First-principles data

Calculations on cubic TaNi2Zn intermetallic (Fm-3m) with r²SCAN yield a number of 5d electrons per tantalum atom in filled states of 4.3, a Ta 5d-band center vs. EF (occupied states) of -3.09 eV, a number of 3d electrons per nickel atom in filled states of 8.8, a Ni 3d-band center vs. EF (occupied states) of -2.39 eV, a number of 3d electrons per zinc atom in filled states of 9.9 and a Zn 3d-band center vs. EF (occupied states) of -7.40 eV.
Calculations on tetragonal Y2Rh4Pt2B (yttrium rhodium platinum boride) (I4/mmm) with r²SCAN yield a plasma energy ħω_p of 4.63 eV, a root-mean-square Fermi velocity of 3.86 ×10⁵ m/s, a figure of merit ρ0λ of 9.61 ×10⁻¹⁶ Ω m², an ωp,min of 4.52 eV, a largest intraband plasma frequency of 4.68 eV and a resistivity × MFP along the best axis of 9.34 ×10⁻¹⁶ Ω m².
Calculations on trigonal Ti3TaIn2 intermetallic (P-3m1) with r²SCAN yield a DOS at EF with SOC of 0.72 per eV per atom.
With HISS, we obtain for cubic Mg4TeSe3 (Pm-3m) ((111) biaxial strain, ε = -2%) a calculated minimum direct band gap of 2.356 eV, an energy difference ΔE with respect to the unstrained lattice of 7.738 meV/atom and an average in-plane stress (σxx + σyy)/2 (tensile > 0) of -2.922 GPa.
With r²SCAN, we obtain for orthorhombic TiTaCo2Al4 intermetallic (Pmm2) a near-Fermi-level density of states (DOS, window half-width ≈ 0.4 eV) of 0.465 states/eV per atom.
Calculations on monoclinic TlBa5I5 (thallium barium iodide) (C2/m) with r2SCAN+rVV10 yield a ΔHf of -1.55 eV atom⁻¹.
Calculations on HfAu (P4/nmm) with r²SCAN yield a near-Fermi-level density of states (DOS, window half-width ≈ 0.2 eV) of 0.458 states/eV per atom and a mean magnitude of the group velocity on the Fermi surface of 5.312 10⁵ m/s.
Calculations on a Sr vacancy in cubic SrMgNiH4 (strontium magnesium nickel hydride) (P2_13) with r2SCAN with HSE06 band edges yield a FWHM at room temperature of the luminescence from electron capture by a centre of charge -1 of 0.42 eV.
Calculations on a Ba vacancy in tetragonal Ba3In2O6 (barium indium oxide) (I4/mmm) (at (0, 0, 0.18) on a 4e lattice site) with r2SCAN with HSE06 band edges (remark: further charges may be stable) yield a (-/2-) defect level above the top of the valence band of 0.60 eV and a (-/2-) defect level below the bottom of the conduction band of 1.49 eV.
With r²SCAN, we obtain for monoclinic Y3Cu3Ga8 intermetallic (C2/m) a small-sphere absorption in water over the 400–700 nm range of 12 μm²/μm³ and a small-sphere absorption in water over the 700–1350 nm range of 4.4 μm²/μm³.
Calculations on monoclinic MgSnP (magnesium tin phosphide) (C2/m) with r2SCAN+rVV10 yield a λ_dip (reflectance) of 520 nm and a R_min at the reflectivity dip of 29 %.
Calculations on rhombohedral CsNa2YCl6 (cesium sodium yttrium chloride) (R3) with r2SCAN+rVV10 yield a hull distance of 50 meV/atom, an E_coh of 3.94 eV atom⁻¹ and a mass density of 2.79 g cm⁻³.
Calculations on tetragonal Ba5Au2Ga intermetallic (I4/mcm) with r²SCAN yield a number of 5p electrons per barium atom in filled states of 6.0, a Ba 5p-band center vs. EF (occupied states) of -14.47 eV, a number of 5d electrons per gold atom in filled states of 9.8, an Au 5d-band center vs. EF (occupied states) of -4.73 eV, a number of 4s electrons per gallium atom in filled states of 1.7 and a Ga 4s-band center vs. EF (occupied states) of -5.41 eV.
With r²SCAN, we obtain for rhombohedral Sr2CuO2Br (R-3m) (for T = 600 K) a frequency at 50% cumulative lattice thermal conductivity of 59 cm⁻¹ and a frequency at 90% cumulative lattice thermal conductivity of 118 cm⁻¹.
Calculations on a hexagonal ZnO(0001)A/rhombohedral MoS2(0001) stack with r2SCAN+rVV10 yield an interface separation energy of 0.616 J/m2, a closest atomic contact across the interface of 2.58 Å and an interface dipole Δ of 0.237 eV.
Calculations on tetragonal NaAg4Ga2 intermetallic (I4/mmm) with r²SCAN yield a cell volume per atom of 18.2 A^3/atom.
With r²SCAN, we obtain for orthorhombic TiV2Sb (titanium vanadium antimonide) (Ama2) a main component Vzz of the EFG tensor at Ti of -1.79 ×10²¹ V/m², an asymmetry parameter η of the Ti EFG tensor of 0.41, a magnitude of CQ(Ti) of 10.7 MHz, a maximum titanium nuclear quadrupole resonance (NQR) frequency of 2.26 MHz, a main component Vzz of the EFG tensor at Sb of 2.57 ×10²¹ V/m² and an asymmetry parameter η of the Sb EFG tensor of 0.58.
With r2SCAN+rVV10, we obtain for triclinic C3H10BaNO9P3 (P-1) a hole effective mass at 7 degrees from the crystallographic c direction of 11 mₑ and a hole effective mass mh* at 2° to the [1−10] axis of 32 mₑ.
Calculations on O incorporated on the F sublattice in rhombohedral ScRhF6 (scandium rhodium fluoride) (R-3) with r2SCAN with HSE06 band edges yield a number of unpaired electrons in the +1 charge state of 2, a number of unpaired electrons in the 0 charge state of 1 and a number of unpaired electrons in the -1 charge state of 0.00.
Calculations on tetragonal Rb2NbOCl5 (I4mm) with r2SCAN+rVV10 yield an average electron effective mass of 1.80 mₑ.
Calculations on tetragonal LaCu4P3 (lanthanum copper phosphide) (P4/nmm) with r²SCAN yield a ρ (I ∥ a) at room temperature of 30 μΩ-cm and a resistivity ρc at room temperature of 33 μΩ-cm.
With r²SCAN, we obtain for trigonal TaV8W3 intermetallic (P3m1) a mean imaginary part of the interband dielectric function from 800 to 2500 nm of 41.
Calculations on tetragonal barium metatitanate (P4mm) with vdW-DF3-opt2 yield a unit-cell edge length a of 3.975 Å and a c of 4.066 Å. Experiment gives it a = 3.98, c = 4.018 Å (tetragonal).
Calculations on monoclinic YAu2(SO4)4 (C2/m) with r²SCAN yield a mean onsite force constant of the yttrium atoms of 145 N/m, a mean onsite force constant of the gold atoms of 349 N/m, a mean onsite force constant of the sulfur atoms of 1189 N/m and a mean onsite force constant of the oxygen atoms of 371 N/m.